First-principles data

- Zr2O3S (space group P4/nmm): PBE volume of the conventional unit cell (Z = 2) 150.2 Å³
- Sr4Zr2GeSiO12 (space group R-3): r²SCAN conventional cell volume (hexagonal axes, 60 atoms) 724.2 Å³, volume per atom 12.07 Å³
- Sc2TiInC (space group P4/mmm): r²SCAN cell volume V (Z = 1) 87.20 Å³, volume per atom 17.44 Å³
- Sc2TaNbO8 (space group P-1): r²SCAN volume of the unit cell 142.6 Å³, number of formula units Z 1
- Ca2Y4SO7 (space group R3m): PBEsol volume of the conventional unit cell (hexagonal axes) 688.7 Å³, number of atoms in the cell 42, volume per atom 16.40 Å³
- Zr2PdNi3Al2 (space group P3m1): PBEsol cell volume (8 atoms) 119.3 Å³
- EuC2 (space group I4/mmm): mBEEF unit-cell volume 103.6 Å³, number of atoms in the cell 6
- CoZr3S6 (space group Cm): r²SCAN cell volume (Z = 2) 412.8 Å³, volume per atom 20.64 Å³
- Co2Cu (space group R-3m): r²SCAN unit-cell volume (hexagonal axes, 18 atoms) 196.9 Å³
- In2GaAlAs4 (space group P3m1): MACE-MPA-0 (machine-learned potential) unit cell volume 212.5 Å³, number of atoms in the cell 8
- Zr6FeNi (space group Fmmm): PBEsol cell volume (Z = 4) 601.4 Å³
- NiMnO3 (space group R3c): r2SCAN+U unit cell volume (hexagonal axes) 281.7 Å³, number of formula units Z 6
- graphite (carbon) (space group P63/mmc): r2SCAN+rVV10 unit cell volume (4 atoms) 34.78 Å³
- Ti8LiPtCu2 (space group C2/m): BEEF-vdW cell volume (Z = 2) 381.3 Å³, volume per atom 15.89 Å³
- Hf2SiGeS2 (space group P-4m2): LDA volume of the unit cell 97.15 Å³, number of formula units Z 1
- ordered Hf0.5Ti0.5O2 (space group Pc): MACE-MPA-0 (machine-learned potential) volume of the conventional unit cell (12 atoms) 132.8 Å³